Simulation summary

[r²SCAN+rVV10] lead lanthanum sulfide (PbLa2S4) (space group I-42d): V/N = 24.1 Å3/atom
[r²SCAN+U] zinc ferrite (space group P3m1): saturation magnetisation μ_0M_s = 0.26 T; vs experimental value: ZnFe2O4 (spinel, Fd-3m): saturation magnetisation = 0.276 T (film, nanostructure, sputtered, annealed 300 C in air, nanocrystalline, cation-disordered, field in plane)
[r2SCAN meta-GGA] niobium nitride (Nb3N) (space group C222_1): bulk modulus B = 225 GPa
[G₀W₀@r²SCAN] Li2 Mo2 O11 Se2 (space group Pmn2_1), using the r²SCAN-relaxed structure: computed band gap Eg = 4.67 eV